Calculated properties

Task: estimate the r2SCAN+rVV10 result for Y5Bi4Te (Immm).
Answer: volume per atom 31 Å3/atom

Q: What does r2SCAN give for KLuTe2 (#166)?
A: The volume per atom is 34 Å3/atom.

Task: estimate the r2SCAN+rVV10 result for ZnGaSe2 (#6).
Answer: volume per atom 24 Å3/atom

Q: What does r2SCAN give for Sc4RhZn3 (#47)?
A: The volume per atom is 18 Å3/atom.

Q: What does HSE06 give for BaLa2Cu (P-3m1)?
A: The volume per atom is 40 Å3/atom.

Task: estimate the r2SCAN+rVV10 result for RbAmI6 (P-1).
Answer: volume per atom 42 Å3/atom

Task: estimate the PBEsol result for Ti5Mo3C2N2 (#5).
Answer: volume per atom 12 Å3/atom

Task: estimate the r2SCAN+D3(BJ) result for W2VSnS8 (#44) (-1.5% biaxial strain in the (010) plane).
Answer: volume per atom 19 Å3/atom